Calculated properties

Crystal  Symmetry  Theory  Result
Ba2AuAlO4  P4/mmm, no. 123  DFT-LDA  conventional cell volume 119.8 Å³; number of formula units Z 1; volume per atom 14.98 Å³
AcSbTe  I4/mmm, no. 139  rev-vdW-DF2  unit-cell volume 402.8 Å³; number of atoms in the cell 12
lithium orthothiosilicate (Li4SiS4)  P4_2/nmc, no. 137  GGA-PBEsol  cell volume (Z = 2) 340.9 Å³; volume per atom 18.94 Å³
Li2ZrP2  P-3m1, no. 164  WC  volume of the unit cell 84.19 Å³; number of formula units Z 1
CaLaH5  R3m, no. 160  r2SCAN meta-GGA  unit cell volume (hexagonal axes) 254.7 Å³; number of atoms in the cell 21
V4Se3Te5  P3m1  rev-vdW-DF2  cell volume (12 atoms) 280.1 Å³
Pd7Ni2Cu19  P4/mmm, no. 123  GGA-PBE  unit cell volume 358.7 Å³; number of formula units Z 1; volume per atom 12.81 Å³
CdHgZnS3  P3m1, no. 156  Stillinger-Weber (force field)  unit-cell volume 138.6 Å³; number of atoms in the cell 6
titanium(II) sulfide (TiS)  Cmcm, no. 63  PET-OMat-S (machine-learned potential)  unit cell volume (Z = 4) 118.2 Å³
Tl2HgSiTe4  I-42m, no. 121  HSEsol  volume of the conventional unit cell (16 atoms) 490.2 Å³; volume per atom 30.64 Å³
NaH2P3O9  P-1, no. 2  r2SCAN meta-GGA  volume of the unit cell 303.9 Å³; number of formula units Z 2
lithium orthoniobate (Li3NbO4)  Pmn2_1, no. 31  SevenNet-l3i5 (machine-learned potential)  volume of the unit cell 188.1 Å³; number of atoms in the cell 16
ordered Ba0.625Sr0.375  Pmm2, no. 25  r2SCAN meta-GGA  cell volume V 502.0 Å³; number of atoms in the cell 8
K4BeP14  P1, no. 1  LAK  unit cell volume 511.5 Å³; number of formula units Z 1; volume per atom 26.92 Å³
LaNi4Ge  Cmmm  HSE12s+SOC  unit-cell volume 173.5 Å³; number of formula units Z 2
FeAlSi  P4mm, no. 99  r2SCAN meta-GGA  volume of the conventional unit cell (Z = 1) 40.83 Å³